Ag₂PbCl₄ (C2/m, no. 12) by r2SCAN+rVV10 → chlorine 3p band centre (filled states only, valence band top at zero) -2.54 eV
Tl₂Nb₃Br₉ (C2/m, no. 12) by r2SCAN+rVV10 → bromine 4p band centre (filled states only, valence band top at zero) -3.65 eV
K₃Na₂SnBi₃ (Ibca, no. 73) by r2SCAN+rVV10 → bismuth 6s band centre (filled states only, valence band top at zero) -10.12 eV, electron occupation of the 6p subshell per bismuth atom 4.2, bismuth 6p band centre (filled states only, valence band top at zero) -1.23 eV
Cs₂ZrIBr₅ (I4mm, no. 107) by r2SCAN+rVV10 → bromine 4p band centre (filled states only, valence band top at zero) -1.85 eV
Na₃Sr₂EuBiP₂ (Amm2, no. 38) by r2SCAN+rVV10 → bismuth 6p band centre (filled states only, valence band top at zero) -2.31 eV, electron occupation of the 3p subshell per phosphorus atom 4.6, phosphorus 3p band centre (filled states only, valence band top at zero) -2.22 eV
TlAuCl₄ (C2/c, no. 15) by r2SCAN+rVV10 → chlorine 3p band centre (filled states only, valence band top at zero) -1.99 eV
KSrBiCl₆ (P3̄1c, no. 163) by r2SCAN+rVV10 → chlorine 3p band centre (filled states only, valence band top at zero) -1.35 eV
LaY₂ScSe₆ (R3, no. 146) by r2SCAN+rVV10 → selenium 4p band centre (filled states only, valence band top at zero) -1.70 eV
La₂CrVS₆ (P2₁/c, no. 14) by r2SCAN meta-GGA → vanadium 3d band centre (filled states only, valence band top at zero) -2.03 eV, electron occupation of the 3p subshell per sulfur atom 4.7, sulfur 3p band centre (filled states only, valence band top at zero) -2.84 eV
Cs₄NiP₂S₈ (P1̄, no. 2) by r2SCAN+rVV10 → sulfur 3p band centre (filled states only, valence band top at zero) -2.62 eV
LiBaHoTe₃ (Cmcm, no. 63) by r2SCAN+rVV10 → tellurium 5p band centre (filled states only, valence band top at zero) -1.86 eV
LiTlMn₂Cl₆ (C2/c, no. 15) by r2SCAN+U+rVV10 → chlorine 3p band centre (filled states only, valence band top at zero) -2.25 eV
Tl2CuHgCl5 (Cmc21) by r2SCAN+rVV10 → mercury 5d band centre (filled states only, valence band top at zero) -7.24 eV, electron occupation of the 3p subshell per chlorine atom 5.5, chlorine 3p band centre (filled states only, valence band top at zero) -3.91 eV
K2SnSe3 (P-1) by r2SCAN+rVV10 → selenium 4p band centre (filled states only, valence band top at zero) -1.26 eV
Li₂BaGeSe₂S₂ (C2, no. 5) by r2SCAN meta-GGA → selenium 4p band centre (filled states only, valence band top at zero) -1.61 eV, electron occupation of the 3p subshell per sulfur atom 5.0, sulfur 3p band centre (filled states only, valence band top at zero) -1.99 eV
KBa₃US₆ (R3̄c, no. 167) by r2SCAN+rVV10 → uranium 5f band centre (filled states only, valence band top at zero) -0.89 eV, electron occupation of the 3p subshell per sulfur atom 5.0, sulfur 3p band centre (filled states only, valence band top at zero) -1.80 eV